Simulation summary

## C12H11N3O4 in P21
r²SCAN+rVV10 results
energy offset between the first and second valence bands: 0.00 eV

## monoclinic CaTa$_{2}$O(P$_{4}$O$_{13}$)(P$_{2}$O$_{7}$) in #12
r²SCAN results
energy offset between the first and second valence bands: 0.00 eV

## C2H2N8O3Pb in C2/c
r²SCAN+rVV10 results
energy offset between the first and second valence bands: 0.00 eV

## orthorhombic lanthanum selenide (LaSe$_{2}$) in #28
r²SCAN+rVV10 results
energy offset between the first and second valence bands: 0.00 eV

## triclinic C$_{4}$H$_{22}$Cl$_{3}$NdO$_{10}$ in #2
r²SCAN+rVV10 results
energy offset between the first and second valence bands: 0.11 eV

## monoclinic cesium lanthanum samarium sulfide (Cs$_{3}$La$_{2}$SmS$_{6}$) in #12
r²SCAN+rVV10 results
energy offset between the first and second valence bands: 0.00 eV

## Cs₃RbK₂H₆ in C2/m
r²SCAN+rVV10 results
energy offset between the first and second valence bands: 0.06 eV

## orthorhombic Er(SeO$_{3}$)Cl in #62
r²SCAN results
energy offset between the first and second valence bands: 0.00 eV

## trigonal lead magnesium cadmium fluoride (PbMgCdF$_{6}$) in #163
r²SCAN results
energy offset between the first and second valence bands: 0.42 eV

## tetragonal lithium radium selenide (Li$_{2}$RaSe$_{2}$) in #139
r²SCAN results
energy offset between the first and second valence bands: 0.22 eV

## Cs2TlLuF6 in Fm-3m
r²SCAN results
energy offset between the first and second valence bands: 0.93 eV

## triclinic C$_{20}$H$_{13}$Br$_{2}$P in #2
r²SCAN+rVV10 results
energy offset between the first and second valence bands: 0.01 eV

## monoclinic Ba$_{6}$Sb$_{3}$P in #14
r²SCAN+rVV10 results
energy offset between the first and second valence bands: 0.00 eV

## monoclinic K$_{3}$HBrCl in #11
r²SCAN+rVV10 results
energy offset between the first and second valence bands: 0.00 eV

## phenacite-type Li$_{2}$WO$_{4}$
r²SCAN results
energy offset between the first and second valence bands: 0.00 eV

## orthorhombic barium gallium telluride (BaGa$_{2}$Te$_{4}$) in #66
r²SCAN+rVV10 results
energy offset between the first and second valence bands: 0.00 eV

## tetragonal sodium indium gallium telluride (Na$_{2}$InGaTe$_{4}$) in #82
r²SCAN+rVV10 results
energy offset between the first and second valence bands: 0.41 eV

## orthorhombic lithium aluminum hydride (Li$_{2}$AlH$_{5}$) in #63
r²SCAN results
energy offset between the first and second valence bands: 0.33 eV

## tetragonal Sr$_{8}$AuBi$_{5}$ intermetallic in #82
r²SCAN+rVV10 results
energy offset between the first and second valence bands: 0.00 eV

## hexagonal barium titanium oxide (BaTiO$_{3}$) in #194
r²SCAN results
energy offset between the first and second valence bands: 0.00 eV

## orthorhombic rubidium silver bromide (Rb$_{4}$AgBr$_{3}$) in #65
r²SCAN+rVV10 results
energy offset between the first and second valence bands: 2.42 eV

## C3H8N4O2 in P21/c
r²SCAN+rVV10 results
energy offset between the first and second valence bands: 0.00 eV

## C12H12Br2N2Zn in P-1
r²SCAN+rVV10 results
energy offset between the first and second valence bands: 0.01 eV

## monoclinic C$_{5}$H$_{11}$Cl$_{2}$N$_{3}$ in #4
r²SCAN+rVV10 results
energy offset between the first and second valence bands: 0.00 eV